1. orthorhombic MgBeTe2 (magnesium beryllium telluride) (Pna21), start: r²SCAN: G0W0@r²SCAN minimum direct gap from r²SCAN-based G₀W₀ 3.96 eV, r2SCAN-based G0W0 direct–fundamental gap difference 0.00 eV